DFT results

MgPt2Si in Cmcm | DFT-r2SCAN | colour CIELAB (L*): 75 | colour CIELAB (a*): 2 | colour CIELAB (b*): 1 | colour CIELAB (C*): 2
BaZn2GaSn in I4mm | DFT-r2SCAN | colour CIELAB (L*): 78 | colour CIELAB (a*): -2 | colour CIELAB (b*): -3 | colour CIELAB (C*): 4
monoclinic Rb2Tl2Te2S in C2/m, #12 | r2SCAN+rVV10 | colour CIELAB (L*): 63 | colour CIELAB (a*): 18 | colour CIELAB (b*): 13 | colour CIELAB (C*): 22
orthorhombic La3Ni6Zn5 in Immm, #71 | DFT-r2SCAN | colour CIELAB (L*): 81 | colour CIELAB (a*): -1 | colour CIELAB (b*): 4 | colour CIELAB (C*): 4